DFT results

r²SCAN gives L12 MnNi3 in Pm-3m a shear modulus of elasticity of 100 GPa and an E-modulus of 256 GPa.
mTASK predicts that Ag2AlFeCl6I2 in P1 (1/1 superlattice) has a total magnetic moment per atom of 0.42 μ_B/atom.
r²SCAN predicts that the (211) Nd3S4 surface in I-43d (terminated by a half layer of S over S and Nd) has a mean specific surface energy of 0.75 J/m2 and an average tensile surface stress (τ_11 + τ_22)/2 of 0.9 N/m.
GGA-PBEsol predicts that the (010) Au6Ag5Sn surface in C2/m (d_slab = 8.7 Å) has a surface energy of 1.12 J/m2.
r²SCAN predicts that La2PdSn2 in C2/m has an average Bader volume per La atom of 24.9 Å3, an average Bader volume per Pd atom of 25.2 Å3 and an average Bader volume per Sn atom of 31.9 Å3.
PBEsol on HSE06 bands+SOC predicts that valence-band holes in ordered In0.25Al0.75N in Cm (remark: The mobility isn't shown to be converged with the carriers' mesh of wavevectors; The conductivity mass isn't shown to be converged with the carriers' mesh of wavevectors) has an energy of the highest-frequency phonon mode of 106 meV.
r2SCAN+rVV10 with HSE06 band edges predicts that the Bi2Te2S/SiH vdW heterojunction has a conduction band offset E_c(top layer) − E_c(bottom layer) of -2.26 eV.
r2SCAN+rVV10 predicts that hexagonal Dy(10-11) on a β-Zr2N2S(10-10) substrate, coincidence cell 2 (remark: this method failed a lab check: work of separation) has an ideal work of separation (W_sep) of 2.29 J/m2.
r²SCAN gives MoMnGaC in P-6m2 a position of the reflectivity dip of 530 nm and a reflectivity at the dip of 44 %.
r2SCAN shifted to the HSE06 gap gives RaCuTe2O7 in Ama2 a static refractive index n(0) of 1.98, an ε_∞ of 3.93, a real part of the complex refractive index at 589 nm of 2.03, a static electronic birefringence of 0.163, an optical anisotropy Δn (589 nm) of 0.203 and a V_d of 25.
r²SCAN gives K5Pr4Si4O16F in I-4 a shortest Si–O distance of 1.63 Å, a shortest Pr–O distance of 2.44 Å, a shortest K–O distance of 2.57 Å, a shortest Pr–F distance of 2.72 Å and a shortest K–F distance of 2.76 Å.
r2SCAN+rVV10 predicts that P21/m Pt6Si5(001) on Fm-3m Au(100) has an ideal work of separation (W_sep) of 2.67 J/m2, a shortest film–substrate distance of 2.51 Å and a contact potential difference Φ(film) − Φ(substrate) of 0.0723 eV.
r²SCAN gives MoCoRu2 in P4/mmm a σ_abs/V for a small spherical nanoparticle in water at λ = 400–700 nm of 6.3 μm²/μm³ and a σ_abs/V for a small spherical nanoparticle in water at λ = 700–1350 nm of 2.1 μm²/μm³.
r²SCAN gives LaRhPF in P4/nmm a second-order elastic constant C11 of 221 GPa, a second-order elastic constant C12 of 107 GPa, a second-order elastic constant C13 of 88.2 GPa, a second-order elastic constant C33 of 189 GPa, a second-order elastic constant C44 of 76.2 GPa and a second-order elastic constant C66 of 103 GPa.
r²SCAN predicts that YCuS2 in P2_1/c has a mean Bader charge on yttrium atoms of 2.01 e, a mean Bader charge on copper atoms of 0.44 e and a mean Bader charge on sulfur atoms of -1.23 e.
r²SCAN gives Y2IrPdSi4 in Amm2 a reflectance (λ = 450 nm) of 44 %, a reflectance (λ = 550 nm) of 52 %, a reflectance (λ = 633 nm) of 49 % and a reflectance (λ = 650 nm) of 49 %.